DFT results

Compound	Symmetry	Method	Conventional cell volume (Z = 4) [Å³]	Volume per atom [Å³]
Sr2HgAs2	Cmc2_1	HSE	578.7	28.93